According to r2SCAN meta-GGA, aluminium orthovanadate (AlVO4) in #12 has a vib. entropy (50 K) of 1.8 J/(mol K), a vib. entropy (100 K) of 12.6 J/(mol K), a vib. entropy (200 K) of 48.0 J/(mol K), a vib. entropy (298 K) of 83.4 J/(mol K), a vib. entropy (600 K) of 166.8 J/(mol K) and a vib. entropy (1000 K) of 237.6 J/(mol K).